First-principles data

FeB-type TiSi [Pnma] by PET-MAD-S 1.6 (machine-learned potential) => conventional cell volume (8 atoms) 118.6 Å³, volume per atom 14.83 Å³
Cs2 H1 K1 O8 S2 [C2/m, no. 12] by r2SCAN+D3(BJ)-ATM => cell volume (Z = 2) 465.6 Å³
Al1 Ir1 Mg1 Zr1 [F$\bar{4}$3m, no. 216] by LDA => unit-cell volume (16 atoms) 256.6 Å³, volume per atom 16.04 Å³
Si1 Zr2 [I4/mcm, no. 140] by PBEsol => volume of the unit cell 226.0 Å³, number of formula units Z 4
Ag2 Hg1 S2 Se2 Sn1 [P1, no. 1] by PBEsol => cell volume V 204.5 Å³, number of formula units Z 1
Ca1 Mg2 Zn1 [Cmcm, no. 63] by r2SCAN => unit cell volume (Z = 4) 390.7 Å³
Ba2 I6 Sr1 [P$\bar{6}$2m, no. 189] by SevenNet-l3i5 (machine-learned potential) => volume of the unit cell 375.3 Å³, number of formula units Z 1
Co2 Y1 Zn1 [R3m, no. 160] by HISS (remark: doubtful: it relaxed to a cell whose proportions differ from the given one's by over 8%) => cell volume V (hexagonal axes) 219.5 Å³, number of formula units Z 3